We ran SevenNet-0+D3(BJ) (machine-learned potential) on rhombohedral WSeTe (space group R3m) and found that its unit cell volume (hexagonal axes) is 202.4 Å³ and its number of atoms in the cell is 9.